DFT results

Ti6GaP2 in P-62m was studied in DFT-r2SCAN, where its volume equals 15.3 Å³ per atom. La6Sn2NF in Fm-3m was studied in r²SCAN+rVV10, where its bulk modulus equals 69 GPa.